Calculated properties

MS-B86bl run on ScIrCoGe in No. 216, at a pressure of 15 GPa finished: density of electronic states g(E) within roughly 0.2 eV on either side of the Fermi level = 0.273 states/eV per atom, average Fermi velocity = 5.141 10⁵ m/s, degree of spin polarisation around EF = 91.13 %, maximum local spin moment = 1.158 μ_B
DFT (r2SCAN) run on Ba2PdAuAl4 in No. 38 finished: worst-axis resistivity scaling figure of merit ρ0 × λ = 28.6 ×10⁻¹⁶ Ω m²
DFT (r2SCAN) run on Fe2TiGa in Fm-3m (remark: In frozen waves, with the same functional and other k-points, the mode nearest to the one at 117 cm⁻¹ lies at 128, so that frequency is doubtful) finished: Raman shift Δν̃ of the most intense peak = 117 cm-1
r2SCAN+rVV10 run on TlInCl4 in No. 141 finished: theoretical VBM–CBM gap = 3.87 eV